Calculated properties

Within r²SCAN+U+rVV10, Cs2InTiI6 (space group C2/m) is found to have a sizes of spin moments (with spin-orbit coupling, Ti) of 1.00 μB.
A pair made of gallium-site germanium and oxygen-site sulfur (Ge_Ga–S_O) in beta-gallium oxide (space group C2/m, #12) was studied in hybrid DFT (HSE06) (remark: Ge_Ga–S_O(+5) may not be converged; the host may rearrange around Ge_Ga–S_O(+5)), where its transition level above valence band (+5/+3) equals 0.85 eV and its transition level below conduction band (+5/+3) equals 3.33 eV.
monoclinic Ca2In3Sn4 (space group C2/m, #12) was studied in DFT (r2SCAN), where its elastic constant (C11) equals 61.6 GPa, its elastic constant (C12) equals 34.5 GPa, its elastic constant (C13) equals 26.0 GPa, its elastic constant (C22) equals 68.3 GPa, its elastic constant (C23) equals 28.9 GPa and its elastic constant (C33) equals 60.5 GPa.
Within r²SCAN+U, monoclinic B2CaMoO6 (space group C2/c, #15) is found to have an elastic constant (C44) of 46.6 GPa, an elastic constant (C55) of 57.5 GPa, an elastic constant (C66) of 74.0 GPa, an elastic constant (C15) of 31.5 GPa, an elastic constant (C25) of 18.2 GPa and an elastic constant (C35) of 30.8 GPa.
monoclinic AsGa2In2Sb3 (space group Cm, #8) (at 3 GPa) was studied in DD-RSH-CAM, where its theoretical band gap equals 0.70 eV.
monoclinic Al6LaPt3 (space group P21/m, #11) was studied in DFT (r2SCAN), where its energy of formation equals -0.97 eV/atom.
Within DFT (PBEsol), Hf2SnGeO8 (space group I-4m2) is found to have a bulk modulus of 202 GPa.
monoclinic MnNaO8Se2 (space group C2/m, #12) was studied in hybrid DFT (HSE06), where its theoretical band gap equals 2.93 eV.
Within DFT (r2SCAN), AgMg3S4 (space group Pm-3m) is found to have a field gradient Vzz (Ag) of 0.00 ×10²¹ V/m², a field gradient Vzz (Mg) of -0.05 ×10²¹ V/m², a field gradient's asymmetry (Mg) of 0.00, a quadrupole coupling size (Mg) of 0.234 MHz and a highest NQR line (Mg) of 0.070 MHz.
CaZnPF (space group P4/nmm) (at 300 K) was studied in DFT (r2SCAN), where its frequency below which heat is carried (50%) equals 67 cm-1 and its frequency below which heat is carried (90%) equals 216 cm-1.
Within r²SCAN+rVV10 shifted to the HSE06 gap, K3Pr2HoTe6 (space group C2/m) is found to have a refractive index at long wavelengths of 2.51, an electronic permittivity of 6.28, a refractive index at 589 nm of 2.84, a birefringence at long wavelengths of 0.185, a birefringence at 589 nm of 0.347 and an onset of direct absorption at 1 per μm of 2.69 eV.
Within DFT (r2SCAN), tetragonal Ir4Si10Y5 (space group P4/mbm, #127) is found to have a theoretical band gap with spin-orbit coupling of 0.00 eV. Experimentally, it has a band gap of 0 eV (a metal, no gap).